Simulation summary

r²SCAN, with independent particles predicts that Mg3RhSn (Cmcm) has an extinction coefficient k of the film at 193 nm of 1.90, a n (film, λ = 193 nm) of 0.89 and a thickness for OD 3 at 193 nm of 60 nm.
r²SCAN with the gap of HSE06, with independent particles gives Nd2Cd5S8 (P2/m) an extinction coefficient k of the film at 193 nm of 1.37 and a n (film, λ = 193 nm) of 2.46.